Calculated properties

Task: estimate the r2SCAN meta-GGA result for bismuth orthoborate (BiBO₃) (space group No. 173).
Answer: unit-cell volume (Z = 2) 131.7 Å³

Q: What does vdW-DF give for ZnSnTe₂ (space group No. 123)?
A: The unit-cell volume (4 atoms) is 125.2 Å³.

Task: estimate the DFT-LDA result for bcc niobium.
Answer: unit-cell volume (2 atoms) 34.02 Å³

Q: What does r2SCAN meta-GGA give for AsO₂F (space group No. 12)?
A: The unit-cell volume is 205.0 Å³, the number of atoms in the cell is 16 and the volume per atom is 12.81 Å³.

Q: What does r2SCAN meta-GGA give for Li₃Nd₂PmSe₆ (space group No. 12)?
A: The unit-cell volume is 596.2 Å³, the number of atoms in the cell is 24 and the volume per atom is 24.84 Å³.

Task: estimate the optB88-vdW result for Sc₂ZrIn (space group No. 123).
Answer: unit-cell volume 91.79 Å³ and number of formula units Z 1

Task: estimate the r2SCAN meta-GGA result for Ge₂ZrHfO₆ (space group No. 25).
Answer: unit-cell volume 138.7 Å³ and number of atoms in the cell 10

Q: What does DFT (PBEsol) give for Fe2CuCo2NiGa2 (space group P-4m2)?
A: The unit-cell volume is 90.89 Å³, the number of atoms in the cell is 8 and the volume per atom is 11.36 Å³.

Q: What does PET-OMat-S (machine-learned potential) give for GeTeO4 (space group Cmmm)?
A: The unit-cell volume (Z = 2) is 147.4 Å³.

Q: What does r²SCAN+rVV10 give for C20H28Cl2CoN8O12 (space group P-1)?
A: The unit-cell volume is 681.6 Å³, the number of formula units Z is 1 and the volume per atom is 9.600 Å³.

Q: What does HSE06 hybrid DFT give for Sn₂AsSe (space group No. 166)?
A: The unit-cell volume (hexagonal axes) is 300.9 Å³ and the number of atoms in the cell is 12.

Task: estimate the SevenNet-0 (machine-learned potential) result for Zr3TiPd12 (space group P-3m1).
Answer: unit-cell volume 259.4 Å³ and number of atoms in the cell 16

Q: What does vdW-DF give for TiAl3-type Pd₃In?
A: The unit-cell volume is 140.2 Å³ and the number of formula units Z is 2.

Task: estimate the r2SCAN meta-GGA result for TiNbCo₂ (space group No. 225).
Answer: unit-cell volume (16 atoms) 223.8 Å³

Task: estimate the r2SCAN meta-GGA result for calcium selenogallate (CaGa₂Se₄) (space group No. 82).
Answer: unit-cell volume (Z = 2) 374.0 Å³

Task: estimate the PET-OMat-S (machine-learned potential) result for Cs₂Ca₂AsSb (space group No. 99).
Answer: unit-cell volume 246.4 Å³, number of formula units Z 1 and volume per atom 41.07 Å³

Task: estimate the r2SCAN meta-GGA result for GeSc₂S₄ (space group No. 12).
Answer: unit-cell volume (Z = 2) 302.8 Å³

Q: What does r2SCAN meta-GGA give for ScTiCoRu (space group No. 216)?
A: The unit-cell volume is 236.6 Å³ and the number of atoms in the cell is 16.

Task: estimate the PBEsol+D3 result for In₃P₂As (space group No. 44).
Answer: unit-cell volume 315.6 Å³ and number of atoms in the cell 12

Task: estimate the r2SCAN meta-GGA result for PrPd₃Be₂ (space group No. 12).
Answer: unit-cell volume (36 atoms) 571.0 Å³

Q: What does r2SCAN meta-GGA give for MnNi₃ (space group No. 139) (remark: doubtful)?
A: The unit-cell volume is 179.1 Å³ and the number of formula units Z is 4.

Task: estimate the r2SCAN meta-GGA result for Cu3PtCd8 (space group Pm-3m).
Answer: unit-cell volume (12 atoms) 245.3 Å³ and volume per atom 20.44 Å³

Q: What does DFT (PBE) give for Li3La (space group P4/mmm)?
A: The unit-cell volume (4 atoms) is 107.4 Å³.

Task: estimate the r2SCAN meta-GGA result for YCo₆Ge₆ (space group No. 191).
Answer: unit-cell volume (Z = 1) 172.0 Å³ and volume per atom 13.23 Å³

Q: What does r2SCAN meta-GGA give for Cu₂CdGeTe₂Se₂ (space group No. 42)?
A: The unit-cell volume is 825.6 Å³ and the number of formula units Z is 4.

Task: estimate the rVV10 result for spinel CuGa2O4 (space group Fd-3m).
Answer: unit-cell volume 611.7 Å³, number of formula units Z 8 and volume per atom 10.92 Å³

Q: What does SCAN give for CsLu₇Se₁₁ (space group No. 64)?
A: The unit-cell volume (Z = 8) is 4280 Å³.

Task: estimate the DFT (PBEsol) result for TiIn₃N₄ (space group No. 6).
Answer: unit-cell volume (Z = 1) 118.7 Å³

Task: estimate the DFT (PBEsol) result for KNaCd₂Bi₂ (space group No. 164).
Answer: unit-cell volume 183.4 Å³ and number of formula units Z 1

Q: What does DFT (PBEsol) give for CoPtSi₄ (space group No. 123)?
A: The unit-cell volume (Z = 1) is 84.51 Å³.

Task: estimate the DFT (PBEsol) result for 2H-MoSe2 (space group P63/mmc).
Answer: unit-cell volume 121.6 Å³ and number of atoms in the cell 6

Q: What does DFT (PBEsol) give for Cd₅Hg₂STe₆ (space group No. 8)?
A: The unit-cell volume (28 atoms) is 911.3 Å³.